## amorphous In58Sn42 oxide
r2SCAN+rVV10 results
remark: a learned potential made the glass
vibrational entropy at 300 K: 2.55 k_B per atom
zero-point energy: 64.0 meV/atom

## SSbY3 (Pnma, #62)
r2SCAN+rVV10 results
energy above hull: 30 meV/atom
cohesive energy: 5.28 eV/atom
states at Fermi level: 0.41 per eV per atom
unenhanced Sommerfeld coefficient: 4.80 mJ/(mol K²)
density: 5.52 g/cm³
formation energy with spin-orbit coupling: -1.499 eV/atom

## CuGe6Tb2 (Amm2, #38)
r2SCAN meta-GGA results
energy above hull: 56 meV/atom
states at Fermi level: 0.21 per eV per atom
unenhanced Sommerfeld coefficient: 4.41 mJ/(mol K²)
density: 7.76 g/cm³

## OPtZr6 (P-1, #2)
r2SCAN meta-GGA results
energy above hull: 107 meV/atom
cohesive energy: 6.30 eV/atom
states at Fermi level: 0.90 per eV per atom
unenhanced Sommerfeld coefficient: 17.04 mJ/(mol K²)
density: 8.13 g/cm³
formation energy with spin-orbit coupling: -0.967 eV/atom

## La3Ni (Pnma)
r2SCAN meta-GGA results
energy above hull: 18 meV/atom
cohesive energy: 4.26 eV/atom
states at Fermi level: 0.88 per eV per atom
unenhanced Sommerfeld coefficient: 8.28 mJ/(mol K²)
density: 6.67 g/cm³

## BBi2Ti4 (I4/m, #87)
r2SCAN meta-GGA results
energy above hull: 0.0 meV/atom
cohesive energy: 4.65 eV/atom
states at Fermi level: 0.54 per eV per atom
unenhanced Sommerfeld coefficient: 8.82 mJ/(mol K²)
density: 7.94 g/cm³
formation energy with spin-orbit coupling: -0.416 eV/atom

## W5Mo7 (C2/m)
r2SCAN meta-GGA results
energy above hull: 5 meV/atom
cohesive energy: 6.61 eV/atom
states at Fermi level: 0.44 per eV per atom
unenhanced Sommerfeld coefficient: 12.4 mJ/(mol K²)
density: 13.98 g/cm³
formation energy with spin-orbit coupling: 0.005 eV/atom

## Ga9Ir2 (P2_1/c, #14)
r2SCAN meta-GGA results
energy above hull: 1 meV/atom
cohesive energy: 3.93 eV/atom
states at Fermi level: 0.20 per eV per atom
unenhanced Sommerfeld coefficient: 5.3 mJ/(mol K²)
density: 9.30 g/cm³
formation energy with spin-orbit coupling: -0.302 eV/atom
experiment: Ga9Ir2 (Rh2Ga9 type, Pc): Sommerfeld coefficient 6.9 mJ/(mol K²)

## AcCu2GeSi (I4mm)
r2SCAN meta-GGA results
energy above hull: 0.0 meV/atom
cohesive energy: 4.50 eV/atom
states at Fermi level: 0.29 per eV per atom
unenhanced Sommerfeld coefficient: 3.40 mJ/(mol K²)
density: 8.10 g/cm³
formation energy with spin-orbit coupling: -0.527 eV/atom

## Cu3AuS2 (P1)
r2SCAN meta-GGA results
vibrational entropy (50 K): 43.8 J/(mol K)
vibrational entropy (100 K): 97.8 J/(mol K)
vibrational entropy (200 K): 175.8 J/(mol K)
vibrational entropy (298 K): 229.2 J/(mol K)
vibrational entropy (600 K): 329.4 J/(mol K)
vibrational entropy (1000 K): 405.0 J/(mol K)

## C10H12FeN6O2PdS4 (P-1, #2)
r2SCAN+rVV10 results
vibrational entropy (50 K): 79 J/(mol K)
vibrational entropy (100 K): 205 J/(mol K)
vibrational entropy (200 K): 418 J/(mol K)
vibrational entropy (298 K): 580 J/(mol K)
vibrational entropy (600 K): 954 J/(mol K)
vibrational entropy (1000 K): 1300 J/(mol K)

## CSrZn (C2/m, #12)
r2SCAN meta-GGA results
energy above hull: 55 meV/atom
cohesive energy: 3.78 eV/atom
states at Fermi level: 0.40 per eV per atom
unenhanced Sommerfeld coefficient: 2.85 mJ/(mol K²)
density: 4.11 g/cm³